Calculated properties

Compound, Symmetry, Method, Remark, Result
hexagonal AgCu2, "P63/mmc, hexagonal", PBEsol+D3(BJ), -, volume of the unit cell (Z = 2) 76.26 Å³; volume per atom 12.71 Å³
orthorhombic ordered ZrTe0.5S0.5, "Pmc21, orthorhombic", OFR2, -, unit cell volume 175.9 Å³; number of atoms in the cell 8
monoclinic K2HgTe2, "C2/m, monoclinic", r²SCAN+D3(BJ)-ATM, doubtful: it relaxed to a cell whose proportions differ from the given one's by over 8%, cell volume (Z = 2) 422.7 Å³
orthorhombic Cu3Ga3Se4S2, "C222, orthorhombic", HSE, -, unit cell volume 504.0 Å³; number of atoms in the cell 24